Computed values

Crystal, Symmetry, Theory, Result
Ti3VIn2, P-3m1, r2SCAN, mean Ti Bader volume 13.3 Å^3; mean V Bader volume 17.2 Å^3; mean In Bader volume 25.5 Å^3
TlZnBe3F9, P-6c2, r2SCAN, mean Tl Bader volume 31.1 Å^3; mean Zn Bader volume 8.4 Å^3; mean Be Bader volume 1.3 Å^3; mean F Bader volume 15.2 Å^3
RbTlGa2F8, I-4, r2SCAN, mean Rb Bader volume 25.2 Å^3; mean Tl Bader volume 29.3 Å^3; mean Ga Bader volume 8.3 Å^3; mean F Bader volume 16.8 Å^3
HoAl, Pbcm, r2SCAN, mean Ho Bader volume 19.4 Å^3; mean Al Bader volume 26.3 Å^3
CsRbAuBr, R3m, r2SCAN+rVV10, mean Cs Bader volume 40.1 Å^3; mean Rb Bader volume 29.8 Å^3; mean Au Bader volume 51.9 Å^3; mean Br Bader volume 48.4 Å^3
C15H13ClN2O2S, P-1, r2SCAN+rVV10, mean C Bader volume 9.9 Å^3; mean H Bader volume 5.8 Å^3; mean O Bader volume 15.3 Å^3; mean N Bader volume 12.9 Å^3; mean S Bader volume 31.9 Å^3; mean Cl Bader volume 28.7 Å^3
Ti4Au2CN, P-3m1, r2SCAN, mean Ti Bader volume 9.4 Å^3; mean Au Bader volume 23.4 Å^3; mean C Bader volume 12.8 Å^3; mean N Bader volume 11.5 Å^3
K3YAc2S6, C2/m, r2SCAN+rVV10, mean K Bader volume 21.6 Å^3; mean Y Bader volume 15.0 Å^3; mean Ac Bader volume 24.9 Å^3; mean S Bader volume 36.4 Å^3